Computed values

Formula; Symmetry; Case; Theory; Result
AgGeSeS₂; C2/m; (001) in-plane biaxial strain of +3%, no out-of-plane cell relaxation; r²SCAN+D3(BJ); theoretical E_gap 0.00 eV
Tl3Np2VSe6; C2/m; -; r²SCAN+rVV10; formation energy from the elements -1.15 eV per atom
Hf5In4Al; P4/mmm; -; DFT (r2SCAN); density of states at the Fermi level 0.56 per eV per atom
YPt₂Cu₂; I4/mmm; -; DFT (r2SCAN); "stiffness matrix element C11 164 GPa; stiffness matrix element C12 114 GPa; stiffness matrix element C13 130 GPa; stiffness matrix element C33 216 GPa; stiffness matrix element C44 34.9 GPa; stiffness matrix element C66 48.0 GPa"
Zn₃Ta₂O₈ (0 0 1) surface; C2/c; terminated by a half-occupied layer of Zn over O, O, Ta, 2 O, Zn, 2 O, Ta, O, O, 2 Zn and O, from the bulk band edges; hybrid DFT (HSE06); surface ionization potential 8.58 eV
YMgNi; Pmma; -; DFT (r2SCAN); "plasma frequency 3.04 eV; rms Fermi velocity ⟨v_F²⟩^(1/2) 3.34 ×10⁵ m/s; product of resistivity and mean free path 19.5 ×10⁻¹⁶ Ω m²; minimum plasma frequency 2.22 eV; maximum plasma frequency 3.79 eV; electrical resistivity times electron mean free path (ρ·λ) for transport along the best axis 12.3 ×10⁻¹⁶ Ω m²"
TiGaB; P-6m2; -; DFT (PBEsol); "mean density of states in a window of roughly ±0.2 eV centred on EF 0.158 states/eV per atom; avg. Fermi velocity vF 3.109 10⁵ m/s; arithmetic mean of the Voigt and Reuss shear moduli 108.2 GPa; isotropic Young's modulus in the Voigt–Reuss–Hill (VRH) scheme 267.3 GPa; elastic stiffness coefficient c11 331.6 GPa; elastic stiffness coefficient c12 163.5 GPa"
zinc cyanamide; I-42d; Cu_Zn defect; r²SCAN with HSE06 band edges; FWHM at 300 K of the luminescence from electron capture by a centre of charge 0 0.51 eV
NaTiW₃Si₈N₁₆; P-6m2; -; DFT (r2SCAN); "ρ 5.42 g/cm^3; energy relative to the most stable decomposition products 47 meV per atom; cohesive energy (E_coh) 6.09 eV per atom; N(EF) 0.14 per eV per atom"
Ti₃Ir₂NiAl₃; P-62m; (0001) in-plane biaxial strain of +1.5%; DFT-LDA; "mean density of states in a window of roughly ±0.2 eV centred on EF 0.480 states/eV per atom; elastic strain energy 6.569 meV per atom; average in-plane stress (tensile positive) 4.763 GPa"
ReCoGe; P-62m; -; PET-OMat-S (machine-learned potential); min. optical phonon freq. at Γ (imag. as negative) 110.4 cm⁻¹
Li₅PTe; P4/mmm; -; DFT (r2SCAN); formation energy from the elements -0.88 eV per atom
Sn5Zn2Se3Te4; Imm2; -; DFT (r2SCAN); mean density of states in a window of roughly ±0.4 eV centred on EF 0.151 states/eV per atom
tungsten diarsenide; C2/m; -; DFT (r2SCAN); "As–As nearest-neighbor distance 2.43 Å; first-neighbor distance r(W–As) 2.58 Å"
ordered MnSe₀.₂Te₀.₈; I-4m2; FM state; DFT (r2SCAN); average volume per atom 31.0 Å³ per atom
RbCoPuS₃; Cmcm; -; DFT (r2SCAN); DOS at the Fermi level (SOC included) 0.17 per eV per atom